Calculated properties

DFT (r2SCAN) run on Sc4Co2Ga5 [P2/m] finished: distance to the convex hull = 114 meV atom⁻¹, cohesive energy (E_coh) = 4.10 eV per atom, DOS(EF) = 0.51 per eV per atom, unrenormalised electronic heat capacity coefficient = 13.3 mJ/(mol K²), crystal density = 5.67 g cm⁻³